Compound, Symmetry, Method, Result
Mo2BC, Cmcm, DFT (LDA), unit-cell volume 160.2 Å³; number of atoms in the cell 16; volume per atom 10.01 Å³
Ge₃C, R3m, DFT-PBE, "unit-cell volume (hexagonal axes, 12 atoms) 214.5 Å³"
Sc₆TeO₁₂, R3̄, MACE-MPA-0 (machine-learned potential), "unit-cell volume (hexagonal axes, 57 atoms) 670.1 Å³; volume per atom 11.76 Å³"
ZrSrI₂, P3̄m1, DFT-PBEsol, unit-cell volume 114.0 Å³; number of formula units Z 1; volume per atom 28.49 Å³